Computed values

Q: What does r²SCAN give for Ru4CrV3 in Im-3m (remark: doubtful: the cell and its end members may not have kept one structure)?
A: The excess enthalpy over a mechanical mixture of Pm-3m VRu and Pm-3m CrRu is -66.45 meV atom⁻¹.